{"formula": "SrLaAuTe3", "sg": "P21/m", "xc": "r²SCAN+rVV10", "occupied Te 5s band centre relative to the VBM [eV]": -10.89, "tellurium 5p occupation number per atom": 4.8, "occupied Te 5p band centre relative to the VBM [eV]": -2.34}